(100) Ag3GeTe4 surface (Pm-3m) by r2SCAN (remark: on the AgGeTe2 side of (100), next to Ge and Te) -> energy of H2's fragments side by side in r2SCAN 0.51 eV
(102) ZnBeGe2As4 surface (I-42m) by r2SCAN (remark: on (102), next to As and Ge) -> energy of H2's fragments side by side in r2SCAN -0.94 eV
(010) PtAc6I10 surface (P-1) by r2SCAN (remark: on (010), next to Ac and Pt) -> energy of H2's fragments side by side in r2SCAN -0.56 eV